Calculated properties

Crystal; Symmetry; Functional; Remark; Formation energy [eV per atom]
tetragonal Zr2CoPt3Si4; P-4m2, #115; r2SCAN; -; -0.95
monoclinic Sc2GaN3; C2/m, #12; PET-OMAD-S (machine-learned potential); -; -1.43
cubic MgFePdPt; F-43m, #216; r2SCAN; -; -0.47
BaPbSi3O9; P-6c2; r2SCAN; -; -2.67
CsRbHfCl6; F-43m; r2SCAN+D3(BJ)-ATM; -; -2.37
cubic TlYbF3; Pm-3m, #221; SevenNet-l3i5 (machine-learned potential); -; -3.26
trigonal Na3LaAs2; P-3m1, #164; r2SCAN; -; -0.92
Y6Zn5Ge; Cmmm; r2SCAN; -; -0.47
Hg3Cd8RuSe12; P1; r2SCAN+rVV10; -; -0.47
tetragonal MgPd4Al3; P4/mmm, #123; r2SCAN; -; -0.87
cubic HfFe4Ga; F-43m, #216; r2SCAN; -; -0.13
MnIr2; Pnma; r2SCAN; -; -0.25
tetragonal Sc4Al2O; I4/mmm, #139; r2SCAN+rVV10; -; -1.15
double perovskite Ba2TbOsO6; -; r2SCAN; -; -2.77
Hf4CN3; P-3m1; PET-OMat-S (machine-learned potential); -; -1.54
orthorhombic Ca2SnO4; Pbam, #55; r2SCAN+rVV10; -; -2.80
Y2ScMg8; C2/m; r2SCAN; -; -0.03
Sr7Cu16CrO24; Cm; r2SCAN; -; -1.46
tetragonal SrRh2SnP; P4/nmm, #129; r2SCAN; -; -0.83
trigonal CaNa2Se2; P-3m1, #164; vdW-DF3-opt1; doubtful: it includes the strain energy of another functional's geometry; -1.46
SnCd5S3Te3; Cm; PBEsol; -; -0.36
Mg5Pd2Ga5; C2/m; r2SCAN; -; -0.36
hexagonal ScTaB4; P6/mmm, #191; r2SCAN; -; -0.94
YPd2Al3; P6/mmm; r2SCAN; -; -0.90